Within PET-OMat-S (machine-learned potential), PtNi<sub>2</sub>Ge<sub>4</sub> (R-3m) ((0001) in-plane biaxial strain of -2.4%) is found to have an elastic strain energy of 14.63 meV per atom and an average in-plane stress (σ<sub>xx</sub> + σ<sub>yy</sub>)/2 (tensile > 0) of -6.282 GPa.